DFT results

Ti2NbGe2Si4 (C222) | HSEsol | volume of the unit cell (Z = 2) 258.0 Å³
AgNa3I4 (P-43m, no. 215) | PET-OMat-S (machine-learned potential) | volume of the unit cell (Z = 1) 346.2 Å³
Y3ThP4 (Cmmm) | DFT-r2SCAN | volume of the unit cell 376.6 Å³ | number of formula units Z 2
Co2La2O3Se2 (I4/mmm, no. 139) | DFT-r2SCAN | volume of the unit cell (Z = 2) 305.5 Å³ | volume per atom 16.97 Å³
BeRbF3 (P2_12_12_1, no. 19) | DFT-r2SCAN | volume of the unit cell 323.5 Å³ | number of atoms in the cell 20
stishovite (SiO2) (P42/mnm) | BLYP+D4 | volume of the unit cell (6 atoms) 47.39 Å³
ZrPt2S3Te3 (P3m1, no. 156) | rev-vdW-DF2 | volume of the unit cell (Z = 1) 208.9 Å³
GaAuMn2 (P4/mmm, no. 123) | MACE-MPA-0 (machine-learned potential) | volume of the unit cell (Z = 1) 60.68 Å³ | volume per atom 15.17 Å³